First-principles data

AgLaTl2 in I4/mmm, no. 139
functional: r2SCAN meta-GGA
magnetic moment per formula unit: 0.00 μB

As3CoCr2V in P21/m, no. 11
functional: r2SCAN+rVV10
net magnetic moment: 0.00 μB per formula unit

kesterite-type Ag2GeS4Zn
functional: r2SCAN meta-GGA
total magnetic moment: 0.00 μB per formula unit

PrSn2 in Cmmm, no. 65
functional: r2SCAN meta-GGA
remark: 4f moments left out
total magnetic moment: 0.00 μB/formula unit

Ag3As2Sr in P-3m1, no. 164
functional: r2SCAN+rVV10
net magnetic moment: 0.00 μB/formula unit

Bi4Se3S3 in R3m
functional: r2SCAN+D4
net moment: 0.00 μB/formula unit

SrInBi in P4/nmm
functional: r2SCAN meta-GGA
total spin moment: 0.00 μB per formula unit

Ca2N2(CN2) in C2/m
functional: r2SCAN meta-GGA
net magnetic moment: 0.00 μB per formula unit

As6Be2Sn in C2/m, no. 12
functional: r2SCAN meta-GGA
total spin moment: 0.00 μB per formula unit

BNNiY in P4/nmm, no. 129
functional: r2SCAN meta-GGA
net magnetic moment: 0.00 μB/formula unit

AlBe3LiO5 in R3m, no. 160
functional: r2SCAN meta-GGA
net magnetic moment: 0.00 μB/formula unit

Rb2HfF6 in P-3m1
functional: PBE0
magnetic moment: 0.00 μB/formula unit

In2S5Si in P1, no. 1
functional: r2SCAN+rVV10
total magnetic moment: 0.00 μB per formula unit

Fe3Si in Pm-3m, no. 221
functional: GGA-PBE
magnetic moment: 6.21 μB per formula unit

F8GeSi in P-43m, no. 215
functional: rev-vdW-DF2
net moment per formula unit: 0.00 μB

VCoSb in F-43m
functional: r2SCAN meta-GGA
magnetic moment: 1.00 μB/formula unit

Ca2Co2CuO5 in C2, no. 5
functional: PBE+U
remark: another spin order may be lower
total magnetic moment per formula unit: 5.86 μB

VSnTiSe6 in P3m1
functional: rev-vdW-DF2
remark: another spin order may be lower
net magnetic moment: 1.08 μB per formula unit

Br2Ni in P-3m1, no. 164
functional: LDA (VWN)
remark: another spin order may be lower
net moment per formula unit: 1.98 μB

AlIrO6Rh in P-31c, no. 163
functional: r2SCAN meta-GGA
total magnetic moment: 2.89 μB per formula unit

CoMoSi in Pnma, no. 62
functional: r2SCAN meta-GGA
magnetic moment: 0.89 μB per formula unit

CoCu7 in P-6m2, no. 187
functional: PBEsol+SOC
remark: another spin order may be lower
magnetic moment: 1.07 μB per formula unit

As4Ba2Co3Ir in C222, no. 21
functional: PBEsol+SOC
remark: another spin order may be lower
total magnetic moment per formula unit: 1.45 μB

Fe3Ni8Si5 in Pm-3m
functional: GGA-PBE
remark: another spin order may be lower
net magnetic moment: 8.67 μB per formula unit

CuMn4Sc5 in P4/mmm, no. 123
functional: GGA-PBEsol
remark: another spin order may be lower
net moment per formula unit: 7.45 μB

NbO6RuSr2 in I4/m, no. 87
functional: DFT-LDA
total spin moment: 1.00 μB per formula unit

FeMnSe2 in P-4m2, no. 115
functional: DFT-LDA
remark: other calculations of this phase find no net moment
net magnetic moment: 1.66 μB per formula unit

Ti3NbN4 in R-3m
functional: r2SCAN meta-GGA
magnetic moment per formula unit: 0.00 μB

Cs2O12Pu3Y in C2/m, no. 12
functional: r2SCAN meta-GGA
magnetic moment per formula unit: 5.00 μB

HfFeCu4 in F-43m
functional: GGA-PBEsol
remark: another spin order may be lower
magnetic moment per formula unit: 2.06 μB

BaO6Os2 in Amm2, no. 38
functional: r2SCAN meta-GGA
net moment: 0.00 μB/formula unit

Co3Pt5 in P4/mmm, no. 123
functional: DFT-LDA
magnetic moment: 7.25 μB per formula unit